With r2SCAN+rVV10, we obtain for MnRhTe4 (P2/m, No. 10) a magnitude of m_s(Mn) with SOC of 3.63 μ_B. With r2SCAN, we obtain for TlCu(SO4)2 (P-3, No. 147) an E_hull of 44 meV atom⁻¹, a crystal binding energy relative to isolated atoms of 4.11 eV atom⁻¹, a volumetric mass density of 4.67 g cm⁻³ and a formation energy per atom including spin-orbit coupling of -1.207 eV atom⁻¹. With r2SCAN, we obtain for K2GaAlF6 (R-3, No. 148) a volume of 15.2 Å3/atom. With r2SCAN, we obtain for CuGa5 (Cmmm, No. 65) a colour parameter L* of 93, an a* value of 0.00, a b* coordinate in CIELAB colour space of 0.00 and a chroma C* of 0.00. Calculations on Cu6AuSi2 (C2/m, No. 12) with r2SCAN yield an optical absorption per unit volume of a small spherical particle in water between 400 and 700 nm of 17 μm²/μm³ and an optical absorption per unit volume of a small spherical particle in water between 700 and 1350 nm of 5.4 μm²/μm³. With r2SCAN, we obtain for Cr2AgAu9 (P4/mmm, No. 123) an average Cr Bader charge of 1.01 e, an average Ag Bader charge of 0.28 e and an average Au Bader charge of -0.26 e. Calculations on Y2Bi2O7 (Fd-3m, No. 227) with r2SCAN yield a colour parameter L* of 53, an a* value of -6, a b* coordinate in CIELAB colour space of 8 and a chroma C* of 10. Calculations on Ti2Nb4SnTe (Pmmm) with r2SCAN+rVV10 (remark: the magnetic order is undecided) yield a net magnetization of 0.00 μB per atom.